[r2SCAN] TiZnSn (Amm2): states at Fermi level with spin-orbit coupling = 0.47 per eV per atom
[r2SCAN] SrPtZnGe2 (I-4m2, no. 119): states at Fermi level with spin-orbit coupling = 0.34 per eV per atom
[r2SCAN] Na2U2ZrS6 (C2/m): states at Fermi level with spin-orbit coupling = 0.13 per eV per atom
[r2SCAN] Ta2IrPd6 (C2/m, no. 12): states at Fermi level with spin-orbit coupling = 0.54 per eV per atom
[r2SCAN] La2Ni2Sn (P4/mbm, no. 127): states at Fermi level with spin-orbit coupling = 0.62 per eV per atom
[r2SCAN] Sc3HgO (Pm-3m): states at Fermi level with spin-orbit coupling = 0.44 per eV per atom
[r2SCAN] NiAu3Zn (Cmcm, no. 63): states at Fermi level with spin-orbit coupling = 0.44 per eV per atom
[r2SCAN] AuSc6Se5 (C2/m, no. 12): states at Fermi level with spin-orbit coupling = 0.33 per eV per atom
[r2SCAN] LaPt2SbAs (P4/nmm): states at Fermi level with spin-orbit coupling = 0.29 per eV per atom
[r2SCAN] Mn2PdAu5 (Pbam): states at Fermi level with spin-orbit coupling = 0.42 per eV per atom
[r2SCAN] Cs2HoNp3O12 (R-3m, no. 166): states at Fermi level with spin-orbit coupling = 0.69 per eV per atom
[r²SCAN+rVV10] KTlAu2Te2 (P-3m1, no. 164): states at Fermi level with spin-orbit coupling = 0.018 per eV per atom
[r2SCAN] BaMg3Pt2 (C2/m, no. 12): states at Fermi level with spin-orbit coupling = 0.41 per eV per atom
[r2SCAN] NbPd14Sb (P4/mmm, no. 123): states at Fermi level with spin-orbit coupling = 0.78 per eV per atom
[r²SCAN+rVV10] In2Bi (P6_3/mmc, no. 194): states at Fermi level with spin-orbit coupling = 0.44 per eV per atom
[r²SCAN+rVV10] Tl3CrSb3S8 (R-3m): states at Fermi level with spin-orbit coupling = 0.34 per eV per atom
[r²SCAN+rVV10] Y6GeSi2Te3 (C2/m, no. 12): states at Fermi level with spin-orbit coupling = 0.11 per eV per atom
[r2SCAN] Sr2CuHfS5 (Cmc21): states at Fermi level with spin-orbit coupling = 0.33 per eV per atom
[r²SCAN+rVV10] pyrite-type platinum dibismuthide (Pa-3, no. 205): states at Fermi level with spin-orbit coupling = 0.20 per eV per atom
[r2SCAN] SrPtAuGa2 (P4/nmm, no. 129): states at Fermi level with spin-orbit coupling = 0.48 per eV per atom
[r2SCAN] CaCdSn (P-62m, no. 189): states at Fermi level with spin-orbit coupling = 0.11 per eV per atom
[r2SCAN] Ti3TaFe (C2/m, no. 12): states at Fermi level with spin-orbit coupling = 1.09 per eV per atom, cohesive energy with spin-orbit coupling = 5.24 eV/atom
[r2SCAN] LiIr3 (Imm2, no. 44): states at Fermi level with spin-orbit coupling = 0.66 per eV per atom, cohesive energy with spin-orbit coupling = 5.39 eV/atom
[r2SCAN] La2Ir4Ga3Sb (P-4m2): states at Fermi level with spin-orbit coupling = 0.44 per eV per atom